Calculated properties

InHfN2 in P4/mmm by PBEsol → unit-cell volume (4 atoms) 49.13 Å³, volume per atom 12.28 Å³
Ta3Zr8SbO26 in Pnc2 by PBEsol → conventional cell volume (76 atoms) 811.7 Å³
Mo3TiS4Te4 in P3m1 by HSE06+D3(BJ) → unit cell volume (12 atoms) 239.7 Å³, volume per atom 19.97 Å³
Ta8Cu9O24 in C2/m by r2SCAN → conventional cell volume 1122 Å³, number of atoms in the cell 82, volume per atom 13.68 Å³
InPt2U in I4/mmm by r2SCAN → volume of the unit cell 160.0 Å³, number of formula units Z 2
ordered KMg0.5Zn0.5H3 in Fm-3m by PET-OMat-S (machine-learned potential) → unit-cell volume (40 atoms) 489.8 Å³
NiCu2Ru6 in Immm by r2SCAN → conventional cell volume 231.4 Å³, number of formula units Z 2, volume per atom 12.86 Å³
AuCs3Se2 in R-3c by PBE → unit cell volume (hexagonal axes) 1657 Å³, number of atoms in the cell 36
orthorhombic lead monoxide by SevenNet-l3i5+D3(BJ) (machine-learned potential) → unit-cell volume (8 atoms) 156.4 Å³
In3AgP2Se2 in P-4m2 by r2SCAN+rVV10 → cell volume V 212.2 Å³, number of atoms in the cell 8, volume per atom 26.52 Å³
LiP3O8 in C2/m by HSE06 (remark: doubtful: it relaxed to a cell whose proportions differ from the given one's by over 8%) → unit cell volume (24 atoms) 289.8 Å³
Mn3FeCo4 in P4/mmm by r2SCAN → volume of the unit cell (8 atoms) 91.84 Å³
Sr4LaBiTe4 in I4/m by r2SCAN+rVV10 → volume of the unit cell 740.4 Å³, number of formula units Z 2, volume per atom 37.02 Å³
SnZnIn2Se4 in I-42m by MS-PBEl → cell volume 442.8 Å³, number of formula units Z 2
Mn7As3P in Amm2 by r2SCAN → unit cell volume (Z = 2) 311.6 Å³, volume per atom 14.16 Å³
BiCuS2 in Pnma by PBEsol → conventional cell volume (16 atoms) 339.1 Å³, volume per atom 21.19 Å³
Cd2Na2F4BrCl in I4mm by WC → unit-cell volume (20 atoms) 396.1 Å³, volume per atom 19.81 Å³
RuTiZrBa3O9 in Amm2 by PBEsol → conventional cell volume 395.4 Å³, number of atoms in the cell 30, volume per atom 13.18 Å³
Au2SiSe3 in Cmc21 by HSE06+D3 → unit-cell volume (24 atoms) 629.8 Å³
Zn5TeSe4 in R3m by r2SCAN+rVV10 → conventional cell volume (hexagonal axes) 705.9 Å³, number of formula units Z 3, volume per atom 23.53 Å³
Hf2Mn in I4/mmm by PBEsol → unit cell volume (6 atoms) 103.2 Å³, volume per atom 17.20 Å³
Ti2Al3 in P4/m by r2SCAN → volume of the conventional unit cell (10 atoms) 159.0 Å³
Ga5Al3P5As3 in P3m1 by GAM → unit cell volume 352.5 Å³, number of atoms in the cell 16
AlZnCsF6 in Imma by r2SCAN → cell volume V (36 atoms) 519.1 Å³, volume per atom 14.42 Å³
Cu3Cd3P4 in P-43m by PET-OMAD-S (machine-learned potential) → cell volume V 182.2 Å³, number of atoms in the cell 10
ordered Hf0.25Zr0.25Ti0.5O2 in Pmmm by MACE-MPA-0 (machine-learned potential) → unit cell volume 142.6 Å³, number of atoms in the cell 12, volume per atom 11.89 Å³
ordered Ta0.4Nb0.6 in Fmmm by r2SCAN → volume of the unit cell (20 atoms) 360.8 Å³, volume per atom 18.04 Å³
Bi2Au2RbCs3 in Pm by r2SCAN+SOC → conventional cell volume 347.8 Å³, number of formula units Z 1
NaCuCl2 in P3m1 by LDA → unit cell volume 87.09 Å³, number of formula units Z 1
In5CoCe in P4/mmm by r2SCAN → conventional cell volume (Z = 1) 160.9 Å³
IrNb5Ta2 in I4/mmm by r2SCAN → unit cell volume (Z = 2) 277.8 Å³, volume per atom 17.36 Å³
Ga3PAsSb in Cmc21 by LDA → conventional cell volume (24 atoms) 552.6 Å³, volume per atom 23.03 Å³